| crystal | space group | case | functional | largest lasting moment of a d shell in the paramagnet [μB] | largest instantaneous moment of a d shell [μB] |
|---|---|---|---|---|---|
| triclinic NbTa3Ti4C8 | P-1 | neutral Ti-on-Ta antisite (site 1 of 2), 32-atom simulation cell | PBEsol+DMFT | 0.078 | 1.647 |